Within LDA, Ti₃AlC (titanium aluminum carbide) (Pm3̄m, cubic) is found to have a unit cell volume (5 atoms) of 69.48 Å³ and a volume per atom of 13.90 Å³.
NbW₂CrP₂ (niobium tungsten chromium phosphide) (P4mm, tetragonal) was studied in GGA-PBE, where its unit cell volume equals 87.69 Å³ and its number of atoms in the cell equals 6.